First-principles data

At the PBEsol+DMFT level, Fe₇Ni₃ (C2/m, No. 12) shows an electronic heat capacity coefficient γ of 192.5 mJ/(mol K²). At the PBEsol+DMFT level, RuIr₃ (Pm-3m, No. 221) shows an electronic heat capacity coefficient γ of 9.120 mJ/(mol K²). At the DFT (r2SCAN) level, Gd₂Mn₃Cu₉P₇ (P-6, No. 174) shows an energy above hull of 0.0 meV/atom, a cohesive energy of 4.21 eV/atom, a states at Fermi level of 0.08 per eV per atom, an unenhanced Sommerfeld coefficient of 4.2 mJ/(mol K²) and a density of 7.05 g/cm³. According to DFT (r2SCAN), amorphous Co₅₉Fe₃₁B₁₀ (remark: a learned potential made the glass) has a vibrational entropy at 300 K of 3.27 k_B per atom and a zero-point energy of 42.8 meV/atom. According to r2SCAN+rVV10, harmonic, LiYPtSn (F-43m, No. 216) has a top of the phonon spectrum by r2SCAN of 349 cm⁻¹, a vibrational entropy at 298 K by r2SCAN of 136.8 J/(mol K), a most imaginary phonon (negative, or 0 if there is none) by r2SCAN of 0 cm⁻¹, a root-mean-square displacement of Sn along one axis at 0 K by r2SCAN of 0.0349 Å, a mean frequency of Sn's vibrations by r2SCAN of 128 cm⁻¹ and a mean force constant of Sn by r2SCAN of 125 N/m. According to r2SCAN+rVV10, Ba₃Ce₂UP₆ (C2/m, No. 12) has an energy above hull of 10 meV/atom, a cohesive energy of 4.96 eV/atom, a states at Fermi level of 0.90 per eV per atom, an unenhanced Sommerfeld coefficient of 25.3 mJ/(mol K²), a density of 5.40 g/cm³ and a formation energy with spin-orbit coupling of -1.416 eV/atom. At the DFT (r2SCAN) level, Al₂CO (P-4m2, No. 115) shows a lowest optical phonon at the zone centre (negative if imaginary) of 309.9 cm⁻¹, a mean linear thermal expansion coefficient at 300 K of 5.146 10⁻⁶/K, a mean Grüneisen parameter at 300 K of 0.998, a heat capacity at constant pressure at 300 K of 65.96 J/(mol K) and an entropy at 298.15 K of 49.12 J/(mol K). According to r2SCAN+rVV10, YAgTe2 (Amm2) has an energy above hull of 72 meV/atom, a cohesive energy of 4.14 eV/atom, a states at Fermi level of 0.18 per eV per atom, an unenhanced Sommerfeld coefficient of 1.64 mJ/(mol K²), a density of 6.71 g/cm³ and a formation energy with spin-orbit coupling of -1.005 eV/atom. When YAgTe2 (trigonal, CuScS2 type, P3m1) is measured, the density is 6.6 g/cm³ (X-ray).